Computed values

Hf3Au (space group Pm-3n) by BEEF-vdW → unit cell volume (Z = 2) 164.5 Å³
lithium thallium aluminum selenide (Li2TlAlSe4) (space group I-4) by vdW-DF-C09 → unit cell volume (Z = 2) 403.2 Å³, volume per atom 25.20 Å³
TcP2O6 (space group C2/c) by r2SCAN → unit cell volume (72 atoms) 931.7 Å³
potassium copper fluoride (K4CuF6) (space group P-1) by r2SCAN → unit cell volume 190.9 Å³, number of atoms in the cell 11
cerium aluminum silicide (CeAlSi2) (space group P-3m1) by r2SCAN → unit cell volume 166.9 Å³, number of formula units Z 2
Li4ReO4 (space group I4/m) by PBE → unit cell volume (18 atoms) 182.7 Å³
SC16 gallium arsenide by HSE06 → unit cell volume 337.5 Å³, number of formula units Z 8
In2Se2S (space group I4_1md) by r2SCAN → unit cell volume (Z = 4) 681.0 Å³
Y5Sn3 (space group P63/mcm) by vdW-DF2 → unit cell volume 483.8 Å³, number of formula units Z 2
lanthanum tantalum arsenide (LaTaAs2) (space group R-3m) by rMS-RPBEl → unit cell volume (hexagonal axes) 267.9 Å³, number of atoms in the cell 12, volume per atom 22.32 Å³
Al2S3 (aluminum sulfide) (space group R-3c) by MACE-MPA-0 (machine-learned potential) → unit cell volume (hexagonal axes, 30 atoms) 527.1 Å³
potassium indium hydride (K2InH5) (space group P4/mmm) by HSE06 → unit cell volume (Z = 1) 144.5 Å³